DFT results

| crystal | space group | system | theory | result |
|---|---|---|---|---|
| Ba2MgAg3Bi4 | P-4m2 | - | r2SCAN+rVV10 | ΔH_f -0.55 eV atom⁻¹ |
| FeSi2 | P4/mmm | (101) surface, ending in Si over Fe | r²SCAN | isotropic part of the surface stress tensor (positive for tension) 0.7 N/m |
| orthorhombic Ca₅Ga₂As₆ | Pbam | - | HSE | computed band gap 0.70 eV |
| cubic Mn₃MoN₄ | P4̄3m | - | r²SCAN | largest atom-resolved magnetic moment 3.66 Bohr magnetons; μ_0M 0.00 T; lowest energy among non-FM spin configurations, referenced to FM -393 meV per magnetic atom |
| Ca4GdO(BO3)3 | Cm | - | HSE | computed band gap 6.12 eV |
| orthorhombic PbZrO₃(100)/cubic ZrOS(110) stack, coincidence cell 2 | - | - | r2SCAN+rVV10 | interface separation energy 0.957 J m-2; minimum distance across the interface d_min 2.06 Å; interfacial dipole -0.925 eV |
| monoclinic Ba₂Cu₂SbO₆ | C2/m | - | r2SCAN+U | Cu spin moment magnitude (with SOC) 0.31 Bohr magnetons; total spin moment M_spin with spin–orbit coupling (SOC) 1.00 μB per formula unit |
| Mn3FeN3 | P63/mmc | - | r²SCAN | (ρλ)_max (worst transport axis) 40.7 ×10⁻¹⁶ Ω m² |
| monoclinic NH₄Eu(SO₄)₂ | P2₁/c | - | r2SCAN+rVV10 | electron effective mass m_e* along the b direction 31 m₀ |
| rhombohedral K₄HgBi₂ | R3̄m | - | r2SCAN+rVV10 | EFG V_zz (Bi) 58.6 ×10²¹ V/m²; EFG asymmetry (Bi) 0.00; unsigned quadrupole coupling constant (QCC) of Bi 598 MHz; highest ν_NQR(Bi) 99.7 MHz |
| hexagonal Hf₃GaC₂ | P6₃/mmc | - | r²SCAN | r.m.s. velocity on the Fermi surface 6.69 10⁵ m/s; plasma frequency along the a axis 4.59 eV; ω_p (E ∥ b) 4.59 eV; plasma frequency for light polarized along c 1.89 eV |
| orthorhombic Ba₄TiRuO₈ | Cmmm | -1.5% uniaxial strain parallel to [010] | rSCAN | largest atomic spin magnetic moment 1.424 Bohr magnetons |